Simulation summary

r2SCAN+D4 predicts that L12 AlZr₃ has a total spin moment per formula unit of 0.00 μB. r2SCAN+U gives tetragonal TiCu₂O₄ (I4₁/amd) a net moment per formula unit of 0.00 μB. r2SCAN gives cubic Pt₄PaGe₁₂ (Im3̄) a magnetic moment per formula unit of 0.00 μB. r2SCAN+rVV10 gives monoclinic UBa₂Rb₃Te₆ (C2/m) a total spin moment per formula unit of 0.00 μB. LDA predicts that tetragonal FeCo₂BSn (P4/mmm) (remark: another spin order may be lower) has a magnetic moment of 0.60 μB per formula unit. r2SCAN+rVV10 gives orthorhombic Bi₃Te (Pmm2) a total spin moment per formula unit of 0.00 μB. r2SCAN predicts that VPN3 (C2/c) (remark: the magnetic order is undecided) has a total spin moment of 1.0 μB/formula unit. r2SCAN predicts that cubic ZnRhNiNb (F4̄3m) has a magnetic moment of 0.00 μB per formula unit. r2SCAN gives Mg3Ti5N4 (P63/mmc) a magnetic moment of 0.00 μB/formula unit. MS2 predicts that orthorhombic V₂Ni₃O₈ (Cmce) (remark: in its own antiferromagnetic order) has a magnetic moment of 0.00 μB per formula unit. r2SCAN gives orthorhombic VCuLi₂Se₂S₂ (Pmm2) a total magnetic moment of 0.00 μB/formula unit. r2SCAN gives trigonal RuAgNaF₆ (P3̄1c) a net magnetic moment of 2.00 μB per formula unit. r2SCAN predicts that RuNbO4 (I41md) has a net magnetic moment of 1.00 μB per formula unit. r2SCAN gives tetragonal CoPb₂Sr₂O₇ (P4̄2₁m) a magnetic moment of 0.00 μB per formula unit. r2SCAN gives CaLa4Ru (P21/m) a total magnetization per formula unit of 0.27 μ_B. r2SCAN+U gives Li2Fe3NbO8 (Cc) a total spin moment per formula unit of 5.00 μB.